{"compound": "As2Ni4Sr", "space_group": "Cmmm", "method": "r²SCAN", "Fermi-level density of states [per eV per atom]": 0.90}
{"compound": "CCuTi3", "space_group": "Cmcm", "method": "r²SCAN", "L*": 73, "CIELAB red-green coordinate a*": 3, "CIELAB yellow-blue coordinate b*": 5, "CIELAB chroma": 6}
{"compound": "AgBaF7Zr", "space_group": "Pnma", "method": "HSE06", "calculated E_gap [eV]": 5.6}
{"compound": "B2 RhZn", "method": "r²SCAN", "resistivity temperature coefficient α at 300 K [% per K]": 0.35, "electrical resistivity at 77 K [μΩ·cm]": 0.82, "ρ_wire (8 nm, 300 K, best of three axes) [μΩ·cm]": 15, "electronic mean free path λ at T = 300 K weighted by contribution to the current [nm]": 17, "Drude relaxation time at 300 K [fs]": 20, "electronic thermal conductivity κe at 300 K estimated using the Wiedemann-Franz law [W m-1 K-1]": 160}
{"compound": "Ba2InPd3Sb4", "space_group": "P-4m2", "method": "r2SCAN+rVV10", "occupation n_5p per In atom": 2.1, "occupation n_5s per Sb atom": 1.7, "barycentre of the filled part of the Sb 5s band referenced to the Fermi energy [eV]": -9.62, "occupation n_5p per Sb atom": 3.7, "barycentre of the filled part of the Sb 5p band referenced to the Fermi energy [eV]": -3.21}
{"compound": "HfZrNiCu", "space_group": "Amm2", "method": "r²SCAN", "L*": 77, "CIELAB red-green coordinate a*": -1, "CIELAB yellow-blue coordinate b*": 6, "CIELAB chroma": 6}
{"compound": "Ir2Mg2Y", "space_group": "I4/mmm", "method": "MACE-MPA-0 (machine-learned potential)", "lowest zone-center optical phonon frequency (negative if imaginary) [cm⁻¹]": 69.58}
{"compound": "SZn", "space_group": "P3m1", "lab value": "SZn (phase not stated): density = 4.09 g/cm³ (300 K)", "method": "r²SCAN", "unit-cell edge length a [Å]": 3.808, "c-axis lattice parameter [Å]": 24.94, "density [g/cm³]": 4.133, "average nearest-neighbor distance [Å]": 2.333}
{"compound": "Bi2IO4Yb", "space_group": "P4/mmm", "system": "temperature: 300 K", "method": "r²SCAN", "median mean free path of heat carriers [nm]": 19, "median speed of heat-carrying phonons [km s⁻¹]": 1.9, "κ-weighted median phonon relaxation time [ps]": 11}
{"compound": "I5K2P", "space_group": "I4mm", "method": "HSE06", "calculated minimum direct energy gap [eV]": 2.56, "calculated energy gap including spin-orbit interaction [eV]": 2.18, "calculated min. direct gap (incl. SOC) [eV]": 2.39}
{"compound": "CeHgTe3Tl", "space_group": "Cmcm", "method": "r2SCAN+rVV10", "distance to the convex hull [meV/atom]": 0.0, "cohesive energy (E_coh) [eV per atom]": 3.38, "density [g/cm³]": 7.59, "ΔEf with SOC [eV per atom]": -0.869}
{"compound": "CeLaSe4Tl2", "space_group": "P2/m", "method": "r2SCAN+rVV10 shifted to the HSE06 gap", "long-wavelength limit of the optical refractive index n∞": 2.49, "ε∞": 6.22, "n(589 nm)": 2.64, "birefringence in the long-wavelength limit": 0.005, "double refraction for 589 nm light": 0.005, "absorption threshold for vertical transitions at α = 1 μm⁻¹ [eV]": 3.61}